Computed values

wurtzite SiGe
functional: DFT-LDA
unit cell volume: 83.63 Å³
number of formula units Z: 2
volume per atom: 20.91 Å³

HoCu2Si2 (I4/mmm)
functional: r2SCAN meta-GGA
unit cell volume: 153.8 Å³
number of formula units Z: 2

InAl2GaO6 (Cm)
functional: SOGGA
conventional cell volume (20 atoms): 215.3 Å³

indium monotelluride (Pnnm)
functional: DFT (PBEsol)
volume of the conventional unit cell: 232.3 Å³
number of formula units Z: 4
volume per atom: 29.04 Å³

Hf2CoH5 (I4cm)
functional: r2SCAN meta-GGA
unit cell volume (32 atoms): 257.9 Å³
volume per atom: 8.060 Å³

Mg3HgO4 (P3m1)
functional: PBEsol+U
cell volume (8 atoms): 104.8 Å³

MoGeHf (I4mm)
functional: MACE-MPA-0 (machine-learned potential)
volume of the unit cell (6 atoms): 104.8 Å³
volume per atom: 17.46 Å³

Pb2TeBr2 (Pnma)
functional: HSEsol
cell volume (Z = 4): 643.6 Å³
volume per atom: 32.18 Å³

TiSiC2 (R3m)
functional: MACE-MPA-0 (machine-learned potential)
volume of the unit cell (hexagonal axes, Z = 3): 141.4 Å³

ScNbO4 (P21/c)
functional: SevenNet-0 (machine-learned potential)
unit-cell volume: 148.0 Å³
number of formula units Z: 2

LiSrAs (Pnma)
functional: r2SCAN+rVV10
unit cell volume: 274.8 Å³
number of formula units Z: 4

CsRbSnI6 (I-4m2)
functional: PET-OMat-S (machine-learned potential)
remark: doubtful
cell volume V (18 atoms): 858.9 Å³

BaSr3O4 (Pm-3m)
functional: r2SCAN+D3(BJ)-ATM
cell volume: 145.2 Å³
number of atoms in the cell: 8

Ba3NiO4 (R-3c)
functional: r2SCAN meta-GGA
cell volume V (hexagonal axes): 885.6 Å³
number of formula units Z: 6

Sr3PbO4 (Pm-3m)
functional: r2SCAN meta-GGA
volume of the conventional unit cell: 138.1 Å³
number of formula units Z: 1

antimony phosphate (Cmcm)
functional: r2SCAN meta-GGA
unit cell volume: 332.9 Å³
number of atoms in the cell: 24

LaAuZn2Ga (I4mm)
functional: r2SCAN meta-GGA
volume of the conventional unit cell: 201.8 Å³
number of atoms in the cell: 10

Cu3SbTe4 (I-42m)
functional: r2SCAN meta-GGA
cell volume: 446.4 Å³
number of formula units Z: 2

In2Ga2N3As (P3m1)
functional: SevenNet-0 (machine-learned potential)
volume of the conventional unit cell: 134.3 Å³
number of formula units Z: 1

Bi2Te5 (C2/m)
functional: DFT-LDA
cell volume (Z = 2): 460.6 Å³

BaAg2GeF8 (P2/m)
functional: r2SCAN meta-GGA
conventional cell volume (Z = 1): 183.8 Å³

zinc-blende aluminum arsenide
functional: r2SCAN meta-GGA
cell volume V: 182.9 Å³
number of atoms in the cell: 8
volume per atom: 22.86 Å³

beta-tungsten diphosphide
functional: PET-OMAD-S (machine-learned potential)
unit cell volume: 174.3 Å³
number of formula units Z: 4

Cr4CoGaGe2 (I4/mcm)
functional: r2SCAN meta-GGA
volume of the conventional unit cell: 449.6 Å³
number of formula units Z: 4